orthorhombic lanthanum orthotantalate / HSE06 / theoretical Eg^dir 4.94 eV / bandgap calculated with spin–orbit coupling (SOC) 4.85 eV
Lu(SeO3)Cl in Pnma / HSE06 / theoretical Eg^dir 6.08 eV / bandgap calculated with spin–orbit coupling (SOC) 5.97 eV
ThPbCl₁₄ in P1 / r²SCAN+rVV10 / theoretical Eg^dir 1.53 eV / bandgap calculated with spin–orbit coupling (SOC) 1.48 eV
K3BiSc2Se6 in C2/m / HSE06 / theoretical Eg^dir 3.22 eV / bandgap calculated with spin–orbit coupling (SOC) 2.54 eV / theoretical minimum vertical band gap in the presence of SOC 2.57 eV